Within r²SCAN with HSE06 band edges, Ti substituting for Al (TiAl) in 2H-AgAlO₂ (remark: further charges may be stable) is found to have an E(+1/0) - E_VBM of 2.23 eV. Within r²SCAN with HSE06 band edges, Ti on Ta's site in M'-LuTaO4 (P2/c) is found to have an E(0/-1) - E_VBM of 1.17 eV, an E_CBM - E(0/-1) of 4.58 eV, an E(-1/-2) - E_VBM of 5.32 eV and an E_CBM - E(-1/-2) of 0.44 eV. The Al-vacancy pair (AlZn–VZn) in zinc telluride ZnTe was studied in HSE, where its E(0/-1) - E_VBM equals 0.22 eV and its E_CBM - E(0/-1) equals 2.02 eV. Li substituting for Cd (LiCd) in CdCu₂S₂Se₂Si (C2, No. 5) was studied in r²SCAN with HSE06 band edges, where its E(0/-1) - E_VBM equals 0.10 eV and its E_CBM - E(0/-1) equals 1.77 eV.